Calculated properties

With r²SCAN, we obtain for RbV2HTe2 in P4/mmm a unit-cell volume of 142.9 Å³, a number of formula units Z of 1 and a volume per atom of 23.82 Å³. Calculations on NbMo intermetallic in Pm-3m with r²SCAN yield a unit-cell volume (2 atoms) of 33.38 Å³ and a volume per atom of 16.69 Å³. With GGA-PBEsol, we obtain for Ba6O2SiSn in P4/mmm a unit-cell volume of 304.3 Å³ and a number of formula units Z of 1. Calculations on TiTaCu intermetallic in P4/nmm with r²SCAN yield a unit-cell volume (Z = 2) of 92.82 Å³. Calculations on BaMg2P2 in P-3m1 with rev-vdW-DF2 yield a unit-cell volume of 124.4 Å³, a number of formula units Z of 1 and a volume per atom of 24.88 Å³. Calculations on BaSrPdAg intermetallic in C2 with HISS yield a unit-cell volume (8 atoms) of 259.7 Å³ and a volume per atom of 32.46 Å³. With GGA-PBEsol, we obtain for LaPb3 in Pm-3m a unit-cell volume of 116.2 Å³, a number of formula units Z of 1 and a volume per atom of 29.05 Å³. With vdW-DF2, we obtain for the barium scandium oxide Ba2ScO4 in I4/mmm a unit-cell volume of 247.3 Å³ and a number of formula units Z of 2. Calculations on the tantalum copper selenide TaCuSe2 in P6_3mc with HISS yield a unit-cell volume (Z = 2) of 148.2 Å³. With r²SCAN, we obtain for the barium cadmium nitride BaCd2N2 in P-3m1 a unit-cell volume of 89.47 Å³ and a number of atoms in the cell of 5. With r2SCAN+D3(BJ), we obtain for Hf2Pt4S16TiZr in C2/m a unit-cell volume (48 atoms) of 966.8 Å³. Calculations on Pb2SbSeTe2 in Pm with optB88-vdW yield a unit-cell volume of 423.7 Å³ and a number of formula units Z of 2. Calculations on CrIr3 in R-3m with MACE-MPA-0 (machine-learned potential) yield a unit-cell volume (hexagonal axes) of 168.1 Å³ and a number of formula units Z of 3. With r2SCAN+rVV10, we obtain for Mo2S5Se3Sn2 in Cm a unit-cell volume (24 atoms) of 546.8 Å³. Calculations on the sodium lithium indium fluoride Na2LiInF6 in P2_1/c with r²SCAN yield a unit-cell volume of 240.0 Å³, a number of atoms in the cell of 20 and a volume per atom of 12.00 Å³. With r²SCAN, we obtain for AlO3Si in P-31m a unit-cell volume (10 atoms) of 107.4 Å³ and a volume per atom of 10.74 Å³.